| formula | space group | theory | result |
|---|---|---|---|
| Ge₃Mn₁₃Na₂ | I4/mmm, no. 139 | DFT-r2SCAN | volume of the conventional unit cell 613.8 Å³; number of formula units Z 2 |
| Hf2NbN3 | I4/mmm | DFT-r2SCAN | volume of the conventional unit cell (12 atoms) 135.5 Å³ |
| AgCuZr₄ | P4/mmm, no. 123 | rMS-RPBEl | volume of the conventional unit cell (6 atoms) 121.8 Å³ |
| Li17MnN6 | Pmm2 | DFT-r2SCAN | volume of the conventional unit cell 267.6 Å³; number of formula units Z 1 |
| CaO₁₂Sr₃Zr₄ | P-42m, no. 111 | DFT-HSE06 | volume of the conventional unit cell 273.7 Å³; number of formula units Z 1 |
| CGeSi₂ | P-4m2, no. 115 | PET-MAD-S 1.6 (machine-learned potential) | volume of the conventional unit cell 59.85 Å³; number of atoms in the cell 4; volume per atom 14.96 Å³ |
| Zr2Co2Au | P4/mbm | MACE-MPA-0 (machine-learned potential) | volume of the conventional unit cell (Z = 2) 164.5 Å³ |
| Cl₃I₃Ti₂ | Pm, no. 6 | vdW-DF-cx | volume of the conventional unit cell 240.2 Å³; number of formula units Z 1; volume per atom 30.03 Å³ |
| Mo₆Nb₂Ta | C2/m, no. 12 | DFT-PBEsol | volume of the conventional unit cell (Z = 2) 287.6 Å³ |
| PbSeSnTe | R3m, no. 160 | DFT (LDA) | volume of the conventional unit cell (hexagonal axes, 12 atoms) 344.6 Å³ |
| GaB5N5As | P3m1 | GFN1-xTB (tight binding) | volume of the conventional unit cell 113.9 Å³; number of formula units Z 1; volume per atom 9.489 Å³ |
| KLi₂RbSe₂ | P4mm, no. 99 | DFT (LDA) | volume of the conventional unit cell (6 atoms) 140.9 Å³ |
| Ge₃Si₆Sn | R3m, no. 160 | r2SCAN+SOC | volume of the conventional unit cell (hexagonal axes) 666.8 Å³; number of formula units Z 3 |
| ZrTiC2 | P4/mmm | DFT-PBE | volume of the conventional unit cell 46.78 Å³; number of formula units Z 1; volume per atom 11.69 Å³ |
| manganese ditelluride | R-3m, no. 166 | r2SCAN+rVV10 | volume of the conventional unit cell (hexagonal axes) 260.2 Å³; number of atoms in the cell 9 |
| N₄Sm₃Ta | C2/c, no. 15 | DFT-r2SCAN | volume of the conventional unit cell 454.7 Å³; number of formula units Z 4 |
| CsF₁₂Rb₃V₄ | Im-3m, no. 229 | r2SCAN+U | volume of the conventional unit cell 597.2 Å³; number of atoms in the cell 40 |
| BrF₂Pu | Cmcm, no. 63 | DFT-r2SCAN | volume of the conventional unit cell 307.0 Å³; number of formula units Z 4 |
| BiGaO₃ | Pcca, no. 54 | DFT-r2SCAN | volume of the conventional unit cell (Z = 4) 278.4 Å³ |
| Au₂CdCuSc₂ | I4/mmm, no. 139 | DFT-PBEsol | volume of the conventional unit cell (Z = 4) 422.2 Å³ |
| NSnTi₂ | P6₃/mmc, no. 194 | MACE-MPA-0 (machine-learned potential) | volume of the conventional unit cell 115.7 Å³; number of atoms in the cell 8 |
| CH₄S | C2/c, no. 15 | r2SCAN+rVV10 | volume of the conventional unit cell (24 atoms) 263.0 Å³ |
| PbSe₄Sn₂Zn | P2/m, no. 10 | DFT-r2SCAN | volume of the conventional unit cell (8 atoms) 205.7 Å³ |
| NNiZr₃ | Cmcm, no. 63 | DFT-r2SCAN | volume of the conventional unit cell 323.0 Å³; number of atoms in the cell 20 |